Calculated properties

Calculations on substitutional Nb on the Ti site in hexagonal ZnTiO<sub>3</sub> with HSE yield a zero phonon line (hole capture at charge 0) of 4.05 eV, a relaxation energy (hole capture at charge 0) of 1.16 eV, a mean phonon energy (hole capture at charge 0) of 66 meV, a lower bound on the Huang Rhys factor (hole capture at charge 0) of 17.5, a classical barrier to nonradiative capture (hole capture at charge 0) of 1.81 eV and an emission peak if radiative (hole capture at charge 0) of 2.89 eV.
With r2SCAN with HSE06 band edges, we obtain for Pr on Li's site in LiPrO2 in P21/c (remark: further charges may be stable) a zero phonon line (hole capture at charge +1) of 4.02 eV, a relaxation energy (hole capture at charge +1) of 0.88 eV, a mean phonon energy (hole capture at charge +1) of 50 meV, a lower bound on the Huang Rhys factor (hole capture at charge +1) of 17.7, a classical barrier to nonradiative capture (hole capture at charge +1) of 2.79 eV and an emission peak if radiative (hole capture at charge +1) of 3.14 eV.
Calculations on F vacancy in RhF3 in R-3c with r2SCAN with HSE06 band edges yield a zero phonon line (hole capture at charge -1) of 1.95 eV, a relaxation energy (hole capture at charge -1) of 0.32 eV, a mean phonon energy (hole capture at charge -1) of 17 meV, a lower bound on the Huang Rhys factor (hole capture at charge -1) of 18.6, a classical barrier to nonradiative capture (hole capture at charge -1) of 2.04 eV and an emission peak if radiative (hole capture at charge -1) of 1.62 eV.
Calculations on a native Y interstitial in Y<sub>2</sub>Te<sub>3</sub> in R-3m with r2SCAN+rVV10 with HSE06 band edges (remark: further charges may be stable) yield a zero phonon line (electron capture at charge +3) of 0.90 eV, a relaxation energy (electron capture at charge +3) of 0.12 eV, an emission peak if radiative (electron capture at charge +3) of 0.78 eV and an emission width at 300 K (electron capture at charge +3) of 0.19 eV.
With r2SCAN with HSE06 band edges, we obtain for substitutional Co on the Al site in Al<sub>3</sub>BC<sub>3</sub> in P6<sub>3</sub>cm (on the 6c site with fractional coordinates (0.35, 0, 0.89)) a zero phonon line (electron capture at charge 0) of 1.73 eV, a relaxation energy (electron capture at charge 0) of 0.42 eV, a mean phonon energy (electron capture at charge 0) of 76 meV, a classical barrier to nonradiative capture (electron capture at charge 0) of 1.04 eV, an emission peak if radiative (electron capture at charge 0) of 1.31 eV and an emission width at 300 K (electron capture at charge 0) of 0.44 eV.
With HSE, we obtain for an Ag antisite on the Ga site in delafossite AgGaO<sub>2</sub> in R-3m a zero phonon line (hole capture at charge -1) of 1.24 eV, a relaxation energy (hole capture at charge -1) of 0.69 eV, a mean phonon energy (hole capture at charge -1) of 46 meV, a lower bound on the Huang Rhys factor (hole capture at charge -1) of 14.9, a classical barrier to nonradiative capture (hole capture at charge -1) of 0.11 eV and an emission peak if radiative (hole capture at charge -1) of 0.56 eV.
With r2SCAN with HSE06 band edges, we obtain for a Sn antisite on the K site in KTP-type KSnO(PO<sub>4</sub>) (4a site at (0.13, 0.78, 0.26)) (remark: further charges may be stable) a zero phonon line (electron capture at charge +2) of 4.46 eV, a relaxation energy (electron capture at charge +2) of 1.35 eV, a mean phonon energy (electron capture at charge +2) of 61 meV, a lower bound on the Huang Rhys factor (electron capture at charge +2) of 22.1, a classical barrier to nonradiative capture (electron capture at charge +2) of 1.80 eV and an emission peak if radiative (electron capture at charge +2) of 3.11 eV.
Calculations on a vacant Se site in LaCuSe<sub>2</sub> in P2<sub>1</sub>/c (Wyckoff position 4e at (0.41, 0.11, 0.72)) with r2SCAN with HSE06 band edges (remark: further charges may be stable) yield a zero phonon line (electron capture at charge +1) of 0.93 eV and a relaxation energy (electron capture at charge +1) of 0.85 eV.
Calculations on interstitial O in Ba2GeO4 in P21/c with r2SCAN with HSE06 band edges yield a zero phonon line (electron capture at charge -1) of 3.14 eV, a relaxation energy (electron capture at charge -1) of 1.83 eV, a mean phonon energy (electron capture at charge -1) of 60 meV, a lower bound on the Huang Rhys factor (electron capture at charge -1) of 30.7, a classical barrier to nonradiative capture (electron capture at charge -1) of 0.23 eV and an emission peak if radiative (electron capture at charge -1) of 1.31 eV.
Calculations on substitutional Mg on the In site in orthorhombic perovskite PrInO<sub>3</sub> with r2SCAN with HSE06 band edges yield a zero phonon line (electron capture at charge 0) of 3.59 eV, a relaxation energy (electron capture at charge 0) of 0.92 eV, a mean phonon energy (electron capture at charge 0) of 46 meV, a lower bound on the Huang Rhys factor (electron capture at charge 0) of 20.0, a classical barrier to nonradiative capture (electron capture at charge 0) of 1.92 eV and an emission peak if radiative (electron capture at charge 0) of 2.66 eV.
With r2SCAN with HSE06 band edges, we obtain for substitutional As on the C site in B<sub>4</sub>C in Cm (2a site at (0.2, 0, 0.99)) a zero phonon line (hole capture at charge -1) of 2.90 eV, a relaxation energy (hole capture at charge -1) of 0.62 eV, a mean phonon energy (hole capture at charge -1) of 69 meV, a lower bound on the Huang Rhys factor (hole capture at charge -1) of 8.9, a classical barrier to nonradiative capture (hole capture at charge -1) of 2.10 eV and an emission peak if radiative (hole capture at charge -1) of 2.28 eV.
With r2SCAN with HSE06 band edges, we obtain for an interstitial H atom in ordered Hf<sub>0.5</sub>Ti<sub>0.5</sub>O<sub>2</sub> in I4<sub>1</sub>/a a zero phonon line (hole capture at charge 0) of 3.88 eV, a relaxation energy (hole capture at charge 0) of 0.81 eV, a mean phonon energy (hole capture at charge 0) of 81 meV, a lower bound on the Huang Rhys factor (hole capture at charge 0) of 10.0, a classical barrier to nonradiative capture (hole capture at charge 0) of 2.91 eV and an emission peak if radiative (hole capture at charge 0) of 3.07 eV.